Calculated properties

crystal & space group & theory & result \\
\hline
gadolinium dicarbide & C2/c & HSE12s & unit cell volume (Z = 4) 176.2 Å³ \\
HgB18As4P16 & P-42m & r2SCAN & cell volume V 504.3 Å³; number of formula units Z 1 \\
9R copper & - & PBEsol & unit-cell volume (hexagonal axes) 102.2 Å³; number of atoms in the cell 9 \\
FeCr3O8 & Cmmm & r2SCAN & unit cell volume 222.5 Å³; number of formula units Z 2 \\
CaAl2Si2-type BaCd2As2 & - & r2SCAN+D3(BJ) & volume of the conventional unit cell (Z = 1) 136.0 Å³ \\
Zr2ZnN & R-3m & PET-MAD-S 1.6 (machine-learned potential) & unit cell volume (hexagonal axes) 193.1 Å³; number of atoms in the cell 12 \\
gallium(III) antimonide & Pm-3m & PET-MAD-S 1.6 (machine-learned potential) & volume of the conventional unit cell (Z = 1) 46.39 Å³ \\
NbTi & Pm-3m & rSCAN & cell volume 34.69 Å³; number of formula units Z 1 \\
CaSn2S3 & I4/mmm & MS2 & cell volume (Z = 2) 288.3 Å³ \\
SnI3 & C2/m & LDA & unit cell volume (Z = 4) 702.2 Å³ \\
Mg2Ir2Ge & C2/c & r2SCAN & unit cell volume (20 atoms) 352.6 Å³ \\
Li5PO & P4/mmm & SCAN & unit cell volume 77.12 Å³; number of atoms in the cell 7; volume per atom 11.02 Å³ \\
Y5FeTe4 & I4/m & HSE06 & cell volume V (20 atoms) 564.0 Å³ \\
Pb3ZrTi2O9 & P4mm & PBE & cell volume (Z = 1) 216.2 Å³; volume per atom 14.41 Å³ \\
NaLuSe2 & R-3m & HSE06 & cell volume (hexagonal axes) 298.4 Å³; number of atoms in the cell 12 \\
CuZn2AlTe4 & C2 & SevenNet-0 (machine-learned potential) & volume of the unit cell (Z = 2) 460.2 Å³ \\